{"formula": "RhRu3", "sg": "P63/mmc", "xc": "r²SCAN", "absorption cross section per unit volume of a small sphere in water from 400 to 700 nm [μm²/μm³]": 5.4, "absorption cross section per unit volume of a small sphere in water from 700 to 1350 nm [μm²/μm³]": 2.6}
{"formula": "AuTlBr3", "sg": "Cmc21", "xc": "r2SCAN+rVV10", "absorption cross section per unit volume of a small sphere in water from 400 to 700 nm [μm²/μm³]": 12, "absorption cross section per unit volume of a small sphere in water from 700 to 1350 nm [μm²/μm³]": 12}
{"formula": "Sn2AuCuLa", "sg": "P4/nmm", "xc": "r²SCAN", "absorption cross section per unit volume of a small sphere in water from 400 to 700 nm [μm²/μm³]": 16, "absorption cross section per unit volume of a small sphere in water from 700 to 1350 nm [μm²/μm³]": 6.0}
{"formula": "Pd2MgSb2", "sg": "Pmmn", "xc": "r²SCAN", "absorption cross section per unit volume of a small sphere in water from 400 to 700 nm [μm²/μm³]": 22, "absorption cross section per unit volume of a small sphere in water from 700 to 1350 nm [μm²/μm³]": 4.9}
{"formula": "In5Ni2La", "sg": "Immm", "xc": "r²SCAN", "absorption cross section per unit volume of a small sphere in water from 400 to 700 nm [μm²/μm³]": 13, "absorption cross section per unit volume of a small sphere in water from 700 to 1350 nm [μm²/μm³]": 4.9}
{"formula": "Ga4Au2Sr3", "sg": "C2/m", "xc": "r²SCAN", "absorption cross section per unit volume of a small sphere in water from 400 to 700 nm [μm²/μm³]": 33, "absorption cross section per unit volume of a small sphere in water from 700 to 1350 nm [μm²/μm³]": 7.2}
{"formula": "Ag6Mg6Y", "sg": "Immm", "xc": "r²SCAN", "absorption cross section per unit volume of a small sphere in water from 400 to 700 nm [μm²/μm³]": 27, "absorption cross section per unit volume of a small sphere in water from 700 to 1350 nm [μm²/μm³]": 2.2}
{"formula": "GaPt2Ba", "sg": "R-3m", "xc": "r²SCAN", "absorption cross section per unit volume of a small sphere in water from 400 to 700 nm [μm²/μm³]": 23, "absorption cross section per unit volume of a small sphere in water from 700 to 1350 nm [μm²/μm³]": 4.8}